First-principles data

Task: estimate the PBE result for Cs4SnS4 (P-43m).
Answer: volume of the conventional unit cell (9 atoms) 361.7 Å³

Task: estimate the rVV10 result for CdI2-type calcium iodide.
Answer: unit cell volume 119.9 Å³ and number of formula units Z 1

Q: What does r2SCAN+SOC give for SrLaSi2 (Pmc21)?
A: The unit-cell volume (Z = 2) is 212.1 Å³ and the volume per atom is 26.51 Å³.

Q: What does r2SCAN+SOC give for Tl2Ga2AlSb5 (R3m)?
A: The unit cell volume (hexagonal axes, 30 atoms) is 963.0 Å³.